DFT results

| crystal | space group | theory | unit cell volume (16 atoms) [Å³] |
|---|---|---|---|
| Gd3Ir | Pnma | r²SCAN+rVV10 | 438.6 |